DFT results

According to DFT (LDA), FeB (Cmcm) (+1.5% uniaxial strain along [010]) has an orbital moment of the most magnetic element of 0.041 μB.